Formula; Symmetry; System; Functional; Remark; Result
VNi7; Fm-3m; +3% biaxial strain in the (001) plane; GGA-PBEsol; -; "density of states within about 0.2 eV of the Fermi level 1.257 states/eV per atom; spin polarisation near the Fermi level -40.56 %; largest spin moment on one atom 0.630 μB; energy relative to the unstrained cell 12.66 meV/atom; mean in-plane stress, positive in tension 6.232 GPa"
cubic TiZr₃S₈; P4̄3m, #215; -; GGA-PBEsol; -; mean electron mass 0.60 m_e
cubic SnMnCs₂Cl₆; Fm3̄m, #225; -; r2SCAN+U+rVV10; -; "energy above hull 15 meV/atom; density 3.63 g/cm³; formation energy with spin-orbit coupling -1.801 eV/atom"
Li2NbO3; C2/m; -; r²SCAN; -; "electron Frohlich coupling 3.08; electron polaron binding 223 meV; electron polaron mass 4.0 m_e; hole Frohlich coupling 3.48; hole polaron binding 257 meV; hole polaron mass 5.3 m_e"
orthorhombic ZnPtY; Cmcm, #63; -; r²SCAN; -; resistivity times mean free path along worst axis 18.9 ×10⁻¹⁶ Ω m²
tetragonal WSc(001); P4/nmm, #129; 7.5 Å film; SOGGA; doubtful: it includes the strain energy of another functional's geometry; surface energy 0.89 J/m2
BaAs2S4; Cc; -; r2SCAN+rVV10; -; "nearest neighbours (As–S) 2.18 Å; nearest neighbours (Ba–S) 3.21 Å"
trigonal Sn₂Ir₂Cd; P3̄m1, #164; +3% biaxial strain in the (0001) plane, other dimensions held; r²SCAN; -; lowest optical phonon at the zone centre (negative if imaginary) 58.61 cm⁻¹
La2InBi4; P-4m2; -; r2SCAN+rVV10; -; volume 32.7 Å³/atom
cubic Zn₇Ru₉Sb₈; Fm3̄m, #225; -; r²SCAN; -; "shear modulus 76.6 GPa; Young's modulus 196 GPa; Poisson ratio 0.28; density 9.22 g/cm³; hydrostatic bulk modulus 149 GPa; universal anisotropy index 0.00"
cubic AlRhRuSc; F4̄3m, #216; -; r²SCAN; -; "mean Bader charge (Sc) 1.55 e; mean Bader charge (Ru) -1.60 e; mean Bader charge (Rh) -1.63 e; mean Bader charge (Al) 1.68 e"
hexagonal AgYbSi(101̄0); P6̄2m, #189; a half layer of AgYbSi termination above Ag; r²SCAN; -; moment within spheres of topmost atoms (Yb) 0.09 μB